(20-21)-oriented SnRhTb surface [P-62m, No. 189] by DFT (r2SCAN) -> surface energy 1.3 J/m^2
(001)-oriented Cu4Pt surface [I4/m, No. 87], 5.5 Å thick film by MEAM (force field) -> surface energy 1.6 J/m^2
(111)-oriented rocksalt InTe surface by DFT (r2SCAN) -> surface energy 0.2 J/m^2
(100)-oriented BeZnS2 surface [Pmc21, No. 26] by DFT (r2SCAN) -> surface energy 0.5 J/m^2
(100)-oriented AuV8 surface [I4/mmm, No. 139], 17.7 Å thick film by HISS (remark: doubtful: it includes the strain energy of another functional's geometry) -> surface energy 2.9 J/m^2
(210)-oriented IrSmSb surface [Pnma, No. 62] by r2SCAN+rVV10 -> surface energy 1.4 J/m^2
(101)-oriented CuSr2 surface [I4/mmm, No. 139], 11.0 Å thick film by mBEEF (remark: doubtful: it includes the strain energy of another functional's geometry) -> surface energy 0.5 J/m^2
(001)-oriented Pt4Co3Fe2 surface [C2/m, No. 12], 22.5 Å thick film by EAM (force field) -> surface energy 2.6 J/m^2
(114)-oriented Mg3B2N4 surface [Ccce, No. 68] by DFT (r2SCAN) -> surface energy 0.9 J/m^2
BiCdO2Cl [P4mm], (101) surface by r2SCAN+rVV10 -> surface energy 0.6 J/m^2
(100)-oriented Co2ZrY2 surface [Immm, No. 71], 5.6 Å thick film by DFT (PBEsol) -> surface energy 1.7 J/m^2
(110)-oriented BeAg2SiTe4 surface [I-4, No. 82], terminated by a half-occupied layer of AgBe, with Te beneath by r2SCAN+rVV10 -> surface energy 0.6 J/m^2
(001)-oriented AuCu2PS4 surface [I-42m, No. 121], terminated by a half-occupied layer of Cu, with 2 S beneath by DFT (r2SCAN) -> surface energy 0.3 J/m^2
(0001)-oriented Mo3Ta4S14 surface [R3, No. 146] by DFT (r2SCAN) -> surface energy 0.0 J/m^2
(0001)-oriented Pd7Mg5Li17Ge7Te4 surface [R3m, No. 160] by r2SCAN+rVV10 -> surface energy 0.4 J/m^2
(201)-oriented Ni3Ca5 surface [C2/m, No. 12], non-spin-polarized by DFT (r2SCAN) -> surface energy 0.5 J/m^2